## Hg8MnAs7P8 (space group Cm)
r2SCAN+rVV10 results
unit cell volume: 1120 Å³
number of atoms in the cell: 48

## HgBi3Ba4O12 (space group R-3c)
r2SCAN+rVV10 results
unit cell volume (hexagonal axes, Z = 6): 1909 Å³

## RbPdAuCl4 (space group P-1)
r²SCAN results
unit cell volume: 394.4 Å³
number of atoms in the cell: 14
volume per atom: 28.17 Å³

## Zn2Si (space group Fm-3m)
HSE12s results
unit cell volume (Z = 4): 208.3 Å³

## LiS2 (space group P2_1/c)
HSE06 results
unit cell volume: 244.9 Å³
number of atoms in the cell: 12
volume per atom: 20.41 Å³

## RuMo2Nb3 (space group Cmmm)
GGA-PBEsol results
unit cell volume (Z = 4): 384.5 Å³
volume per atom: 16.02 Å³

## silver bismuth disulfide (space group R-3m)
PET-OMat-S (machine-learned potential) results
unit cell volume (hexagonal axes): 270.8 Å³
number of formula units Z: 3
volume per atom: 22.57 Å³

## SrCoMoN3 (space group P21)
r2SCAN+rVV10 results
unit cell volume (12 atoms): 174.0 Å³

## HfW2N2 (space group Immm)
HSE06 results
unit cell volume (Z = 2): 118.4 Å³

## AlTiN2 (space group P4/mmm)
LDA results
unit cell volume (4 atoms): 34.92 Å³

## Ni3Fe5 (space group Im-3m)
MEAM (force field) results
unit cell volume: 186.2 Å³
number of atoms in the cell: 16

## MoWTaP3 (space group P3m1)
LDA results
unit cell volume: 86.16 Å³
number of formula units Z: 1

## Sn2Si5C (space group Pm)
r²SCAN results
unit cell volume: 164.3 Å³
number of formula units Z: 1
volume per atom: 20.54 Å³

## VTa7Ga8F48 (space group P1)
r²SCAN results
unit cell volume: 1069 Å³
number of atoms in the cell: 64

## Sn3As2SeS5 (space group P1)
GGA-PBEsol results
unit cell volume (Z = 1): 274.7 Å³

## Cd5Gd (space group Cmmm)
r²SCAN results
unit cell volume (Z = 2): 277.2 Å³